Calculated properties

Crystal, Symmetry, Theory, Result
Ca4NPt2, "I4/mmm, tetragonal", r2SCAN meta-GGA, interband imaginary permittivity ε″ at 0.5 eV 18; interband imaginary permittivity ε″ at 0.75 eV 5.3; interband imaginary permittivity ε″ at 1 eV 2.6; interband imaginary permittivity ε″ at 1.25 eV 6.3; interband imaginary permittivity ε″ at 1.5 eV 6.3; interband imaginary permittivity ε″ at 2 eV 12
PtRhTa6, "Pm-3, cubic", r2SCAN meta-GGA, interband imaginary permittivity ε″ at 3 eV 16; interband imaginary permittivity ε″ at 5 eV 10
IrNiSc, "Imma, orthorhombic", r2SCAN meta-GGA, interband imaginary permittivity ε″ at 0.5 eV 83; interband imaginary permittivity ε″ at 0.75 eV 54; interband imaginary permittivity ε″ at 1 eV 45; interband imaginary permittivity ε″ at 1.25 eV 40; interband imaginary permittivity ε″ at 1.5 eV 40; interband imaginary permittivity ε″ at 2 eV 31
SrCu8As4, I4/m, r2SCAN meta-GGA, interband imaginary permittivity ε″ at 0.5 eV 41; interband imaginary permittivity ε″ at 0.75 eV 14; interband imaginary permittivity ε″ at 1 eV 11; interband imaginary permittivity ε″ at 1.25 eV 14; interband imaginary permittivity ε″ at 1.5 eV 15; interband imaginary permittivity ε″ at 2 eV 13
P2SeY3, "P-3m1, trigonal", r2SCAN meta-GGA, interband imaginary permittivity ε″ at 3 eV 6.6; interband imaginary permittivity ε″ at 5 eV 8.5
Al2BrSr2, "R-3m, rhombohedral", r2SCAN+rVV10, interband imaginary permittivity ε″ at 0.5 eV 4.7; interband imaginary permittivity ε″ at 0.75 eV 3.5; interband imaginary permittivity ε″ at 1 eV 3.0; interband imaginary permittivity ε″ at 1.25 eV 9.7; interband imaginary permittivity ε″ at 1.5 eV 12; interband imaginary permittivity ε″ at 2 eV 13
MgY4, "I4/mmm, tetragonal", r2SCAN meta-GGA, interband imaginary permittivity ε″ at 3 eV 8.9; interband imaginary permittivity ε″ at 5 eV 3.5
Cu3GaSr, "Imma, orthorhombic", r2SCAN meta-GGA, interband imaginary permittivity ε″ at 3 eV 6.6; interband imaginary permittivity ε″ at 5 eV 4.8
Au4SbSn, "P1, triclinic", r2SCAN meta-GGA, interband imaginary permittivity ε″ at 3 eV 8.6; interband imaginary permittivity ε″ at 5 eV 5.1
AlAuSrZn2, "Imm2, orthorhombic", r2SCAN meta-GGA, interband imaginary permittivity ε″ at 0.5 eV 54; interband imaginary permittivity ε″ at 0.75 eV 23; interband imaginary permittivity ε″ at 1 eV 22; interband imaginary permittivity ε″ at 1.25 eV 33; interband imaginary permittivity ε″ at 1.5 eV 28; interband imaginary permittivity ε″ at 2 eV 15
Ba2CGe2Ru2, "C2/m, monoclinic", r2SCAN meta-GGA, interband imaginary permittivity ε″ at 3 eV 8.8; interband imaginary permittivity ε″ at 5 eV 6.0
Rh4Sb3Si, "Pm, monoclinic", r2SCAN meta-GGA, interband imaginary permittivity ε″ at 3 eV 15; interband imaginary permittivity ε″ at 5 eV 12
Ba2PdAg, P4/mmm, r2SCAN meta-GGA, interband imaginary permittivity ε″ at 0.5 eV 20; interband imaginary permittivity ε″ at 0.75 eV 4.0; interband imaginary permittivity ε″ at 1 eV 1.3; interband imaginary permittivity ε″ at 1.25 eV 2.1; interband imaginary permittivity ε″ at 1.5 eV 5.6; interband imaginary permittivity ε″ at 2 eV 17
Cl8CsPd2, "P2/m, monoclinic", r2SCAN+rVV10, interband imaginary permittivity ε″ at 0.5 eV 2.1; interband imaginary permittivity ε″ at 0.75 eV 1.6; interband imaginary permittivity ε″ at 1 eV 1.4; interband imaginary permittivity ε″ at 1.25 eV 1.7; interband imaginary permittivity ε″ at 1.5 eV 2.3; interband imaginary permittivity ε″ at 2 eV 4.4
GaGeY, "I41md, tetragonal", r2SCAN meta-GGA, interband imaginary permittivity ε″ at 0.5 eV 79; interband imaginary permittivity ε″ at 0.75 eV 46; interband imaginary permittivity ε″ at 1 eV 34; interband imaginary permittivity ε″ at 1.25 eV 30; interband imaginary permittivity ε″ at 1.5 eV 26; interband imaginary permittivity ε″ at 2 eV 21
LaZn, "Pmma, orthorhombic", r2SCAN meta-GGA, interband imaginary permittivity ε″ at 0.5 eV 48; interband imaginary permittivity ε″ at 0.75 eV 34; interband imaginary permittivity ε″ at 1 eV 34; interband imaginary permittivity ε″ at 1.25 eV 35; interband imaginary permittivity ε″ at 1.5 eV 30; interband imaginary permittivity ε″ at 2 eV 20
ordered PtSn0.5Si0.5, "Pmmn, orthorhombic", r2SCAN meta-GGA, interband imaginary permittivity ε″ at 3 eV 8.6; interband imaginary permittivity ε″ at 5 eV 9.0
Cu4LaPt, "F-43m, cubic", r2SCAN meta-GGA, interband imaginary permittivity ε″ at 0.5 eV 80; interband imaginary permittivity ε″ at 0.75 eV 43; interband imaginary permittivity ε″ at 1 eV 48; interband imaginary permittivity ε″ at 1.25 eV 32; interband imaginary permittivity ε″ at 1.5 eV 11; interband imaginary permittivity ε″ at 2 eV 13
TiV2Au, P42/mmc, r2SCAN meta-GGA, interband imaginary permittivity ε″ at 3 eV 16; interband imaginary permittivity ε″ at 5 eV 7.0
RhGeTe4, C2/m, r2SCAN+rVV10, interband imaginary permittivity ε″ at 0.5 eV 38; interband imaginary permittivity ε″ at 0.75 eV 39; interband imaginary permittivity ε″ at 1 eV 37; interband imaginary permittivity ε″ at 1.25 eV 42; interband imaginary permittivity ε″ at 1.5 eV 35; interband imaginary permittivity ε″ at 2 eV 26
Rh5Y2Zn5, "Pmmm, orthorhombic", r2SCAN meta-GGA, interband imaginary permittivity ε″ at 3 eV 10; interband imaginary permittivity ε″ at 5 eV 5.6
HfSe4Sn, "P2/m, monoclinic", r2SCAN+rVV10, interband imaginary permittivity ε″ at 3 eV 5.7; interband imaginary permittivity ε″ at 5 eV 10
InMg3Sc, "R3m, rhombohedral", r2SCAN meta-GGA, interband imaginary permittivity ε″ at 3 eV 17; interband imaginary permittivity ε″ at 5 eV 3.3
GaRu3W2, "P4/mmm, tetragonal", r2SCAN meta-GGA, interband imaginary permittivity ε″ at 3 eV 22; interband imaginary permittivity ε″ at 5 eV 15
Ba2AgAu6Bi, C2/m, r2SCAN meta-GGA, interband imaginary permittivity ε″ at 0.5 eV 41; interband imaginary permittivity ε″ at 0.75 eV 29; interband imaginary permittivity ε″ at 1 eV 25; interband imaginary permittivity ε″ at 1.25 eV 29; interband imaginary permittivity ε″ at 1.5 eV 27; interband imaginary permittivity ε″ at 2 eV 18
MgIr4B3, Pmmm, r2SCAN meta-GGA, interband imaginary permittivity ε″ at 3 eV 15; interband imaginary permittivity ε″ at 5 eV 11
AcAlPd4, "Cmmm, orthorhombic", r2SCAN meta-GGA, interband imaginary permittivity ε″ at 0.5 eV 75; interband imaginary permittivity ε″ at 0.75 eV 63; interband imaginary permittivity ε″ at 1 eV 43; interband imaginary permittivity ε″ at 1.25 eV 31; interband imaginary permittivity ε″ at 1.5 eV 24; interband imaginary permittivity ε″ at 2 eV 18
PdSc2, "Pnma, orthorhombic", r2SCAN meta-GGA, interband imaginary permittivity ε″ at 0.5 eV 64; interband imaginary permittivity ε″ at 0.75 eV 36; interband imaginary permittivity ε″ at 1 eV 23; interband imaginary permittivity ε″ at 1.25 eV 23; interband imaginary permittivity ε″ at 1.5 eV 23; interband imaginary permittivity ε″ at 2 eV 15
AuRhTa6, "Pm-3, cubic", r2SCAN meta-GGA, interband imaginary permittivity ε″ at 3 eV 17; interband imaginary permittivity ε″ at 5 eV 9.9
SrFeC, P4/nmm, r2SCAN+rVV10, interband imaginary permittivity ε″ at 0.5 eV 72; interband imaginary permittivity ε″ at 0.75 eV 32; interband imaginary permittivity ε″ at 1 eV 14; interband imaginary permittivity ε″ at 1.25 eV 11; interband imaginary permittivity ε″ at 1.5 eV 15; interband imaginary permittivity ε″ at 2 eV 14
Nb2Ta5, "I4/mmm, tetragonal", r2SCAN meta-GGA, interband imaginary permittivity ε″ at 3 eV 17; interband imaginary permittivity ε″ at 5 eV 17
AlNiPtSc, "F-43m, cubic", r2SCAN meta-GGA, interband imaginary permittivity ε″ at 0.5 eV 153; interband imaginary permittivity ε″ at 0.75 eV 73; interband imaginary permittivity ε″ at 1 eV 33; interband imaginary permittivity ε″ at 1.25 eV 26; interband imaginary permittivity ε″ at 1.5 eV 15; interband imaginary permittivity ε″ at 2 eV 10